## ordered In0.25Ga0.75P0.5Sb0.5 (P3m1), biaxial ε∥ = +3%, (0001) plane
DFT-PBEsol results
lowest optical phonon at the zone centre (negative if imaginary): 36.88 cm⁻¹

## Ba2Ir3CuSn4 (P-4m2)
DFT-r2SCAN results
colour CIELAB (L*): 79
colour CIELAB (a*): -4
colour CIELAB (b*): 12
colour CIELAB (C*): 12

## NpBe13 (Fm-3c), (100) surface, ending in half a plane of Np over 2 Be
DFT-r2SCAN results
tensile surface stress averaged over directions: 1.8 N/m

## NaMo2O2Cl6 (C2/m)
r²SCAN+U+rVV10 results
quadrupole coupling size (Mo): 9.18 MHz
highest NQR line (Mo): 2.70 MHz
field gradient Vzz (O): -1.18 ×10²¹ V/m²
field gradient's asymmetry (O): 0.21
quadrupole coupling size (O): 0.731 MHz
highest NQR line (O): 0.217 MHz

## TiNiGe2 (P4/nmm)
DFT-r2SCAN results
volume: 14.5 Å³ per atom

## cubic GeTe(111)/trigonal SrMg2Sb2(0001)
r²SCAN+rVV10 results
work of separation: 0.59 J/m²
shortest distance across: 2.65 Å
interface dipole: 0.57 eV

## hexagonal WB2(0001)/hexagonal Ru7B3(10-10)
r²SCAN+rVV10 results
work of separation: 5.63 J/m²
shortest distance across: 2.42 Å
contact potential: 0.09 eV

## BaScTe2F (P4/mmm)
r²SCAN+rVV10 shifted to the HSE06 gap results
refractive index at long wavelengths: 2.74
electronic permittivity: 7.49
refractive index at 589 nm: 3.23
birefringence at long wavelengths: 0.602
birefringence at 589 nm: 0.939
onset of direct absorption at 1 per μm: 1.59 eV

## VB2 deposited on 6H-SiC(0001)
r²SCAN with HSE06 band edges results
remark: this method failed its lab check
electron barrier: 0.09 eV
hole barrier: 2.82 eV

## Ti2NiP5 (Pnma), (101) surface plane, Ni termination above 2 P
DFT-r2SCAN results
outer atoms move out from slab middle (Ni): -0.36 Å

## Zr2AlN (R-3m)
DFT-r2SCAN results
quadrupole coupling size (Al): 19.4 MHz
highest NQR line (Al): 5.83 MHz
field gradient Vzz (N): -0.13 ×10²¹ V/m²
field gradient's asymmetry (N): 0.00
quadrupole coupling size (N): 0.064 MHz
highest NQR line (N): 0.048 MHz

## V3Al2N (P4132)
DFT-r2SCAN results
bulk modulus: 207 GPa

## ordered BaCa4Zn0.5Cd0.5 (I4/mmm)
DFT-r2SCAN results
formation energy: -0.07 eV per atom

## Pd2InSn (Imma)
DFT-r2SCAN results
volume: 18.7 Å³ per atom

## PdSnF6 (P-31c), 300 K
DFT-r2SCAN results
lattice thermal conductivity: 4.2 W/(m K)
isotopically pure lattice thermal conductivity: 4.2 W/(m K)
lattice thermal conductivity in 100 nm grains: 3.1 W/(m K)
lattice thermal diffusivity: 1.6 mm²/s
isochoric heat capacity: 2.54 MJ/(m³ K)
heat capacity weighted anharmonic linewidth percent of frequency: 2.9

## MgMn22B6 (Fm-3m)
DFT-r2SCAN results
volume: 11.1 Å³ per atom